Computed values

## CsHg4As3 [P4/mmm]
PBEsol results
remark: doubtful: it relaxed to a cell whose proportions differ from the given one's by over 8%
cell volume V: 201.0 Å³
number of formula units Z: 1
volume per atom: 25.12 Å³

## PaAl8 [I4/mmm]
r2SCAN results
cell volume V (Z = 2): 318.6 Å³

## Li2GaBS4 [I-4]
PET-OMat-S (machine-learned potential) results
cell volume V: 283.4 Å³
number of formula units Z: 2

## NiPtInSb [P3m1]
r2SCAN results
cell volume V: 224.4 Å³
number of atoms in the cell: 12

## Ba2Ni2OS2F2 [I4/mmm]
PET-OMat-S (machine-learned potential) results
cell volume V (18 atoms): 324.7 Å³
volume per atom: 18.04 Å³

## ZnHgTe2 [R3m]
LDA results
cell volume V (hexagonal axes): 366.4 Å³
number of formula units Z: 3

## L21 Fe2VAl
r2SCAN results
cell volume V: 181.0 Å³
number of atoms in the cell: 16
volume per atom: 11.31 Å³

## VMoN2 [R-3m]
PBE results
remark: doubtful
cell volume V (hexagonal axes, 12 atoms): 113.4 Å³
volume per atom: 9.447 Å³